First-principles data

Within r2SCAN+rVV10, a trimolybdenum silicide (110)/NdCd(110) stack is found to have a work of separation (WoS) of 2.93 J m-2, a shortest nearest-neighbour distance across the interface of 2.76 Å and a work function difference (Mo3Si minus NdCd) of 0.710 eV.
Within r2SCAN+rVV10, a Bi2Te2Se(0001)/Bi2GeTe4(0001) stack is found to have a work of separation (WoS) of 0.311 J m-2, a shortest nearest-neighbour distance across the interface of 3.90 Å and an interfacial dipole energy of -0.0363 eV.
a Ta2AlC(0001)/sodium lutetium sulfide (10-14) stack was studied in r2SCAN+rVV10 (remark: this method failed a lab check: work of separation), where its work of separation (WoS) equals 1.66 J m-2.
a Ba3SnO(110)/zirconium diboride (0001) stack, coincidence cell 3 was studied in r2SCAN+rVV10, where its work of separation (WoS) equals 1.99 J m-2, its shortest nearest-neighbour distance across the interface equals 2.91 Å and its work function difference (Ba3SnO minus ZrB2) equals -4.45 eV.
lead(001) on top of TiAl-terminated antiperovskite-structured Ti3AlN(001) was studied in r2SCAN+rVV10, where its interfacial cleavage energy equals 1.61 J m-2, its work of adhesion (capped at twice the metal surface energy) equals 0.93 J m-2, its contact angle (CA) equals 0 ° and its interlayer distance at the interface equals 2.34 Å.
Within r2SCAN+rVV10, a titanium disulfide (0001)/magnesium telluride (10-10) stack is found to have a work of separation (WoS) of 0.38 J m-2, a shortest nearest-neighbour distance across the interface of 2.52 Å and an interfacial dipole energy of 0.27 eV.
Within r2SCAN+rVV10, a xenon difluoride (110)/bismuth germanate (110) stack is found to have a work of separation (WoS) of 0.26 J m-2, a shortest nearest-neighbour distance across the interface of 2.73 Å and an interfacial dipole energy of -0.43 eV.
a cubic cadmium selenide (110)/tin dioxide (110) stack was studied in r2SCAN+rVV10, where its work of separation (WoS) equals 0.522 J m-2, its shortest nearest-neighbour distance across the interface equals 1.91 Å and its interfacial dipole energy equals -0.920 eV.
Within r2SCAN+rVV10, a HgCdTe2(100) [zincblende (110)]/indium antimonide (110) stack, coincidence cell 2 is found to have an interfacial separation energy per unit area of 0.89 J m-2, a smallest atom-to-atom distance between the two slabs of 2.78 Å and a dipole at the interface of 0.06 eV.
a hexagonal gallium nitride (0001)A/boron phosphide (111)B stack was studied in r2SCAN+rVV10, where its work of separation (WoS) equals 4.57 J m-2 and its shortest nearest-neighbour distance across the interface equals 1.72 Å.
Within r2SCAN+rVV10, P-4m2 InGaP2(100) [zincblende (110)] on Pca21 HfO2(110) is found to have a work of separation (WoS) of 0.96 J m-2, a shortest nearest-neighbour distance across the interface of 1.85 Å and an interfacial dipole energy of 1.98 eV.
an aluminum phosphate (10-10)/manganese titanate (01-12) stack, coincidence cell 2 was studied in r2SCAN+rVV10, where its work of separation (WoS) equals 0.994 J m-2, its shortest nearest-neighbour distance across the interface equals 1.72 Å and its interfacial dipole energy equals 1.33 eV.
a TaNi2(001)/magnesium(10-10) stack was studied in r2SCAN+rVV10, where its work of separation (WoS) equals 3.18 J m-2, its shortest nearest-neighbour distance across the interface equals 2.61 Å and its work function difference (TaNi2 minus Mg) equals 1.64 eV.
a tungsten mononitride (0001)/gadolinium orthogallate (100) stack was studied in r2SCAN+rVV10 (remark: this method failed a lab check: work of separation), where its work of separation (WoS) equals 2.63 J m-2.
Within r2SCAN+rVV10, a potassium bromate (11-20)/hexagonal molybdenum ditelluride (0001) stack is found to have a work of separation (WoS) of 0.24 J m-2, a shortest nearest-neighbour distance across the interface of 3.24 Å and an interfacial dipole energy of -0.09 eV.
Within r2SCAN+rVV10, an AuZn(110)/titanium nitride (100) stack is found to have a work of separation (WoS) of 1.46 J m-2, a shortest nearest-neighbour distance across the interface of 2.31 Å and a work function difference (AuZn minus TiN) of 2.12 eV.
Within r2SCAN+rVV10, P4/mmm FePt(001) on C2/m Ga2O3(100) (remark: this method failed a lab check: work of separation) is found to have a work of separation (WoS) of 1.38 J m-2.
a NdHg(110)/germanium selenide (001) stack was studied in r2SCAN+rVV10 (remark: this method failed a lab check: work of separation), where its work of separation (WoS) equals 1.28 J m-2.
Within r2SCAN+rVV10, CoAl(110) on Hf-ended SrHfO3(010) (orthorhombic perovskite structure) (remark: this method failed a lab check: a work of adhesion's change between two substrates) is found to have an interfacial cleavage energy of 1.30 J m-2, a work of adhesion (capped at twice the metal surface energy) of 1.30 J m-2 and a contact angle (CA) of 121 °.
a gallium antimonide (110)/AlInAs2(112) [zincblende (110)] stack, coincidence cell 2 was studied in r2SCAN+rVV10, where its interfacial separation energy per unit area equals 1.47 J m-2, its smallest atom-to-atom distance between the two slabs equals 2.45 Å and its dipole at the interface equals -0.03 eV.
an aluminum antimonide (110)/magnesium fluoride (110) stack was studied in r2SCAN+rVV10, where its work of separation (WoS) equals 0.34 J m-2, its shortest nearest-neighbour distance across the interface equals 1.90 Å and its interfacial dipole energy equals 0.49 eV.
AgMg(110) on top of ilmenite-structured zinc metatitanate (0001) was studied in r2SCAN+rVV10 (remark: this method failed its lab check), where its interfacial cleavage energy equals 1.68 J m-2, its work of adhesion (capped at twice the metal surface energy) equals 1.68 J m-2 and its contact angle (CA) equals 57 °.
a niobium-tin(100)/Bi2TeO6(010) stack was studied in r2SCAN+rVV10 (remark: this method failed a lab check: work of separation), where its work of separation (WoS) equals 3.68 J m-2.
a copper(111)/calcium fluoride (111) stack was studied in r2SCAN+rVV10 (remark: this method failed a lab check: work of separation), where its work of separation (WoS) equals 0.435 J m-2.
Within r2SCAN+rVV10, R-3c AlF3(01-12) on P42/mnm MgF2(100) is found to have a work of separation (WoS) of 1.26 J m-2, a shortest nearest-neighbour distance across the interface of 1.78 Å and an interfacial dipole energy of 1.96 eV.
a platinum(111)/nickel arsenide (10-10) stack was studied in r2SCAN+rVV10, where its work of separation (WoS) equals 3.11 J m-2, its shortest nearest-neighbour distance across the interface equals 2.38 Å and its work function difference (Pt minus NiAs) equals 0.752 eV.
Within r2SCAN+rVV10, Fd-3m Si(110) on C2/m Al2O3(100) is found to have a work of separation (WoS) of 0.35 J m-2, a shortest nearest-neighbour distance across the interface of 1.78 Å and an interfacial dipole energy of 1.26 eV.
a Te3SeO8(001)/aluminum nitride (10-10) stack was studied in r2SCAN+rVV10, where its work of separation (WoS) equals 1.62 J m-2, its shortest nearest-neighbour distance across the interface equals 1.79 Å and its interfacial dipole energy equals 0.15 eV.
a RuAl2(001)/lead sulfide (110) stack was studied in r2SCAN+rVV10, where its work of separation (WoS) equals 1.41 J m-2 and its shortest nearest-neighbour distance across the interface equals 2.37 Å.
a scandium monosulfide (100)/aluminum(100) stack was studied in r2SCAN+rVV10, where its work of separation (WoS) equals 1.12 J m-2, its shortest nearest-neighbour distance across the interface equals 2.82 Å and its work function difference (ScS minus Al) equals -1.47 eV.
Within r2SCAN+rVV10, a PtCoO2(11-20)/NaScO2(10-14) stack, coincidence cell 4 (remark: this method failed a lab check: work of separation) is found to have a work of separation (WoS) of 1.09 J m-2.
a Sc3InN(100)/rhenium(10-10) stack was studied in r2SCAN+rVV10, where its work of separation (WoS) equals 3.60 J m-2, its shortest nearest-neighbour distance across the interface equals 2.07 Å and its work function difference (Sc3InN minus Re) equals -1.42 eV.